DFT results

Q: What does DFT-r2SCAN give for tetragonal Ca2Ag4Zn3In (space group P-4m2)?
A: The conventional cell volume is 210.2 Å³, the number of atoms in the cell is 10 and the volume per atom is 21.02 Å³.

Q: What does vdW-DF-cx give for orthorhombic Tl2LiAgIBrCl2 (space group Pmm2)?
A: The conventional cell volume (Z = 1) is 230.5 Å³.

Task: estimate the DFT-HSE06 result for monoclinic Sr2Ca2Mg2Sb3As (space group Cm).
Answer: conventional cell volume 614.4 Å³ and number of atoms in the cell 20

Task: estimate the DFT-r2SCAN result for Bi2Sn2Te5 (space group P-3m1).
Answer: conventional cell volume (Z = 1) 312.2 Å³ and volume per atom 34.69 Å³

Q: What does DFT-PBE give for cubic Mo2Co21B6 (space group Fm-3m)?
A: The conventional cell volume (Z = 4) is 1138 Å³.

Task: estimate the DFT-r2SCAN result for trigonal K3V5O14 (space group P31m).
Answer: conventional cell volume (22 atoms) 327.6 Å³

Task: estimate the rev-vdW-DF2 result for CsCl-type ScPt.
Answer: conventional cell volume (Z = 1) 35.26 Å³

Q: What does DFT-r2SCAN give for tetragonal Hf2TiCo4Sn (space group I4/mmm)?
A: The conventional cell volume (16 atoms) is 240.6 Å³.

Q: What does DFT-PBEsol give for orthorhombic Ga3P2As (space group Cmc2_1)?
A: The conventional cell volume is 501.3 Å³, the number of formula units Z is 4 and the volume per atom is 20.89 Å³.

Q: What does DFT-r2SCAN give for cubic HfNi7 (space group Fm-3m)?
A: The conventional cell volume (32 atoms) is 372.2 Å³.

Task: estimate the DFT-PBEsol result for tetragonal Cr8N (space group P4_2/mnm).
Answer: conventional cell volume (Z = 2) 191.6 Å³

Task: estimate the DFT-PBEsol result for tetragonal CrFe5Al2 (space group I4/mmm).
Answer: conventional cell volume 175.6 Å³, number of formula units Z 2 and volume per atom 10.98 Å³

Q: What does r2SCAN+U give for tetragonal MgNiO2 (space group P4/nmm)?
A: The conventional cell volume is 73.68 Å³ and the number of formula units Z is 2.

Task: estimate the DFT (LDA) result for cubic perovskite LaTiO3.
Answer: conventional cell volume 58.22 Å³ and number of atoms in the cell 5

Task: estimate the r2SCAN+rVV10 result for Rb2AgBrCl6 (space group I4/mmm).
Answer: conventional cell volume (20 atoms) 578.6 Å³ and volume per atom 28.93 Å³

Task: estimate the DFT-HSE06 result for triclinic K3CoFe3O8 (space group P1).
Answer: conventional cell volume (15 atoms) 255.6 Å³ and volume per atom 17.04 Å³

Task: estimate the SevenNet-l3i5 (machine-learned potential) result for zinc-blende TaC.
Answer: conventional cell volume 113.1 Å³ and number of atoms in the cell 8

Q: What does DFT-r2SCAN give for monoclinic BeAl2GeO6 (space group P2_1)?
A: The conventional cell volume is 170.2 Å³, the number of atoms in the cell is 20 and the volume per atom is 8.510 Å³.

Q: What does EAM (force field) give for W2Co3Ag3 (space group Amm2)?
A: The conventional cell volume (Z = 2) is 236.7 Å³.

Task: estimate the HSEsol result for tetragonal Ag16Mg7PtSi8Se32 (space group P-42m).
Answer: conventional cell volume (64 atoms) 1559 Å³

Task: estimate the DFT-PBEsol result for Ag2CuBi3 (space group P3m1).
Answer: conventional cell volume (6 atoms) 139.6 Å³

Q: What does DFT-r2SCAN give for chalcopyrite AgAlS2?
A: The conventional cell volume (16 atoms) is 339.0 Å³.

Task: estimate the DFT-r2SCAN result for Ag2ZrO3 (space group C2/m).
Answer: conventional cell volume (24 atoms) 365.3 Å³

Q: What does DFT-PBEsol give for rhombohedral ErTmN2 (space group R-3m)?
A: The conventional cell volume (hexagonal axes) is 163.0 Å³ and the number of atoms in the cell is 12.

Task: estimate the DFT (LDA) result for URuSb2 (space group P4/nmm).
Answer: conventional cell volume 164.7 Å³, number of formula units Z 2 and volume per atom 20.58 Å³

Task: estimate the AM05 result for LiTcF6 (space group Fm-3m).
Answer: conventional cell volume 484.9 Å³, number of atoms in the cell 32 and volume per atom 15.15 Å³

Q: What does BLYP give for monoclinic Cu4SiGeTe6 (space group Cm)?
A: The conventional cell volume is 721.7 Å³, the number of formula units Z is 2 and the volume per atom is 30.07 Å³.

Task: estimate the DFT-PBEsol result for rhombohedral GaBSb2 (space group R3m).
Answer: conventional cell volume (hexagonal axes, 12 atoms) 276.0 Å³

Task: estimate the MACE-MPA-0 (machine-learned potential) result for TbYIn2Al4 (space group P4/mmm).
Answer: conventional cell volume (Z = 1) 170.6 Å³ and volume per atom 21.32 Å³

Q: What does DFT-r2SCAN give for rhombohedral K3PS3 (space group R3m)?
A: The conventional cell volume (hexagonal axes, Z = 3) is 576.0 Å³ and the volume per atom is 27.43 Å³.

Task: estimate the DFT-PBEsol result for MgHg3SeTe3 (space group Cm).
Answer: conventional cell volume 520.7 Å³ and number of atoms in the cell 16

Task: estimate the r2SCAN+U+rVV10 result for monoclinic KAgFeBr5 (space group C2/c).
Answer: conventional cell volume (32 atoms) 1012 Å³